DFT results

RhInO₄ [P2₁/c]
functional: HISS
unit cell volume: 135.0 Å³
number of atoms in the cell: 12

Nd₂NiRuO₆ [P2₁/c]
functional: r2SCAN+U
cell volume V (Z = 2): 241.0 Å³

Zn₂TiSnO₆ [R3]
functional: PBE
unit cell volume (hexagonal axes, 30 atoms): 336.7 Å³

Pt₃Se₂ [R32]
functional: r²SCAN
conventional cell volume (hexagonal axes): 282.4 Å³
number of atoms in the cell: 15

CsHgScF₆ [P312]
functional: HSE06
cell volume (Z = 1): 192.6 Å³
volume per atom: 21.40 Å³

hcp Ta
functional: WC
conventional cell volume: 36.49 Å³
number of atoms in the cell: 2

InS [P63/mmc]
functional: PBE+D3(BJ)
volume of the unit cell (8 atoms): 210.9 Å³

W₂PtRu [Amm2]
functional: r2SCAN+SOC
unit cell volume (16 atoms): 240.1 Å³

Cs₅AuO₂Se [P4/mmm]
functional: MACE-MPA-0 (machine-learned potential)
unit-cell volume (Z = 1): 350.5 Å³

Ru2RhAl [P2/m]
functional: PBEsol
volume of the unit cell (4 atoms): 53.97 Å³

InGaSb₂ [P3m1]
functional: SCAN
unit cell volume (4 atoms): 126.7 Å³

Y₅Zn₂ [C2/c]
functional: r²SCAN
conventional cell volume (Z = 4): 783.4 Å³
volume per atom: 27.98 Å³

Pd2IrSe6 [C2/m]
functional: r2SCAN+rVV10
cell volume V: 358.7 Å³
number of formula units Z: 2

Mg₃BN₃ [P4/mmm]
functional: r²SCAN
conventional cell volume: 75.39 Å³
number of atoms in the cell: 7

CaHg₃Ti₄O₁₂ [R3]
functional: r2SCANh
unit cell volume (hexagonal axes): 677.4 Å³
number of formula units Z: 3

NaLaS₂ [P3̄m1]
functional: r2SCAN+rVV10
unit cell volume: 305.0 Å³
number of atoms in the cell: 12